Computed values

r2SCAN meta-GGA predicts that LuHO (Pnma) has a cell volume of 139.9 Å³ and a number of atoms in the cell of 12.

r2SCAN meta-GGA predicts that shandite-type Rh<sub>3</sub>Pb<sub>2</sub>Se<sub>2</sub> has a cell volume (hexagonal axes) of 421.5 Å³ and a number of formula units Z of 3.

DFT (PBEsol) gives InAl<sub>2</sub>BN<sub>4</sub> (P3m1) a cell volume (Z = 1) of 84.24 Å³.

r2SCAN meta-GGA predicts that AlAsF<sub>6</sub> (R-3) has a cell volume (hexagonal axes) of 294.5 Å³, a number of atoms in the cell of 24 and a volume per atom of 12.27 Å³.

r2SCAN meta-GGA predicts that Mg3In2Si3 (Immm) has a cell volume of 316.3 Å³ and a number of atoms in the cell of 16.

r2SCAN meta-GGA gives Bi<sub>2</sub>SnO<sub>5</sub> (Cmc2<sub>1</sub>) a cell volume of 508.8 Å³, a number of formula units Z of 4 and a volume per atom of 15.90 Å³.

r2SCAN+rVV10 gives MnO<sub>3</sub>Cl (Cmc2<sub>1</sub>) a cell volume (Z = 4) of 327.8 Å³.

DFT (PBEsol) predicts that Mn<sub>4</sub>CdGaC<sub>2</sub> (P-6m2) has a cell volume (8 atoms) of 90.88 Å³ and a volume per atom of 11.36 Å³.

r2SCAN+SOC predicts that Mg2GaSi (Amm2) has a cell volume of 153.4 Å³ and a number of atoms in the cell of 8.

r2SCAN meta-GGA predicts that Mg<sub>2</sub>Sb<sub>3</sub>As (Cm) has a cell volume of 970.8 Å³ and a number of atoms in the cell of 36.

r2SCAN meta-GGA predicts that NbSi (Cmcm) has a cell volume (Z = 4) of 122.7 Å³ and a volume per atom of 15.34 Å³.

DFT (PBEsol) gives Ag<sub>8</sub>Sb<sub>3</sub>As (P4mm) a cell volume (12 atoms) of 236.3 Å³ and a volume per atom of 19.70 Å³.